Simulation summary

| compound | space group | functional | result |
|---|---|---|---|
| SbCl₅·H₂O | P1, triclinic | optB86b-vdW | unit cell volume 203.8 Å³; number of atoms in the cell 9 |
| IrBaCsH₆ | P6₃mc, hexagonal | DFT-r2SCAN | cell volume V 275.9 Å³; number of atoms in the cell 18 |